Computed values

Crystal; Space group; Case; Functional; Cutoff frequency for 50% of the phonon heat transport in 100 nm grains [cm^-1]; Cutoff frequency for 90% of the phonon heat transport in 100 nm grains [cm^-1]
monoclinic Zn2GeF8; C2/m, monoclinic; T = 300 K; r2SCAN; 66; 236
ZrRhAs; F-43m; at 300 K; r2SCAN; 115; 177
trigonal BiRhTiO6; P312, trigonal; T = 600 K; r2SCAN; 70; 187
rhombohedral ZnIn2SnO6; R3, rhombohedral; T = 300 K; r2SCAN; 75; 183